r²SCAN+rVV10 run on Fm-3m PbSe(110) on Fd-3m Ca2Ta2O7(110) finished: work of interfacial separation = 0.512 J/m^2, shortest film–substrate distance = 2.26 angstrom, dipole-induced potential shift at the interface = 1.32 eV